Calculated properties

Compound, Space group, Case, Method, Remark, Result
Ca2Rh2Zn, No. 71, -, r²SCAN, -, density of states at the Fermi energy 0.43 per eV per atom
a-Si0.76P0.24O2.12, -, -, r²SCAN+rVV10, a learned potential made the glass, harmonic lattice specific heat CV at 100 K 0.264 J/(g K); harmonic lattice specific heat CV at 150 K 0.412 J/(g K); harmonic lattice specific heat CV at 200 K 0.536 J/(g K); harmonic lattice specific heat CV at 250 K 0.641 J/(g K); harmonic lattice specific heat CV at 300 K 0.730 J/(g K); harmonic lattice specific heat CV at 400 K 0.867 J/(g K)
RbBiCl14, No. 1, -, r²SCAN + SOC, -, spin-splitting energy ΔE (VB) 11 meV; k-linear spin-splitting coefficient of the valence band 0.06 eV Å; conduction-band spin splitting Δc 22 meV
scheelite-type SrCrO4, -, n-type carriers, HSE06 + SOC, -, Seebeck coefficient at 600 K and a carrier concentration of 1e+18 cm⁻³ -753 μV/K; Seebeck coefficient at 600 K and a carrier concentration of 1e+19 cm⁻³ -555 μV/K; Seebeck coefficient at 600 K and a carrier concentration of 1e+20 cm⁻³ -360 μV/K; Seebeck coefficient at 600 K and a carrier concentration of 1e+21 cm⁻³ -184 μV/K
In2TaBr8, No. 2, -, r²SCAN+rVV10 shifted to the HSE06 gap, -, direct-transition absorption onset at α = 10 × 10⁴ cm⁻¹ 1.23 eV; ideal PCE at 0.5 μm absorber thickness (direct transitions only) 27.6 %
Hf3Co8Ni, No. 160, -, r²SCAN, -, electric field gradient (EFG) Vzz at nickel nuclei -0.29 ×10²¹ V/m²; nickel electric field gradient (EFG) asymmetry parameter 0.00; magnitude of e²qQ/h at the Ni site 1.12 MHz; max. NQR freq. (Ni) 0.559 MHz
Ca2ZnSi3, No. 44, -, r²SCAN, -, volume 20.4 Å³/atom
Pt2SnO6, No. 6, temperature: 300, HSE06, -, "BTE-calculated κ_latt in the direction of easiest heat flow at 300 K (DFT-HSE06) 115.17 W/mK; average isotopically pure lattice thermal conductivity at 300 K (BTE, HSE06) 54.06 W/mK; fraction of the scattering of heat-carrying phonons arising from four-phonon (4ph) processes in an HSE06 Boltzmann transport calculation at 300 K 4.2 %; Λ at κ_cum/κL = 0.5 (HSE06 phonon BTE, 300 K) 128.2 nm; a-axis lattice thermal conductivity at 300 K (BTE, HSE06) 33.44 W/mK; phononic thermal conductivity κph parallel to the crystallographic b axis at 300 K from the BTE at the HSE06 level 115.17 W/mK"
CoTi2Te4, No. 12, -, r²SCAN, -, volumetric mass density 6.64 g/cm3; energy above the convex hull of competing phases 71 meV/atom; cohesive energy per atom 3.95 eV per atom; N(EF) 0.54 per eV per atom
Sn6SiC, P3m1, +0.75% biaxial strain in the (0001) plane, r²SCAN, without LO-TO splitting, highest optical phonon frequency at Γ 531 cm⁻¹
SrCa3Zn2, No. 99, -, BLYP, -, DOS within ~0.2 eV of EF 0.739 states/eV per atom; arithmetic mean of the Voigt and Reuss shear moduli 15.43 GPa; aggregate Young's modulus Y (VRH) 38.99 GPa; elastic tensor component C11 49.75 GPa; elastic tensor component C12 14.93 GPa; elastic tensor component C13 19.77 GPa
Cu3P11, No. 8, -, r²SCAN, -, highest longitudinal piezoelectric constant e 0.26 C/m²; longitudinal piezoelectric d constant maximised over direction 2.2 pC/N; largest shear piezoelectric modulus d 3.6 pC/N; absolute value of the hydrostatic piezoelectric modulus dh 1.0 pC/N; maximum longitudinal piezoelectric voltage coefficient 18.6 mV m/N; largest squared thickness coupling factor 0.4 %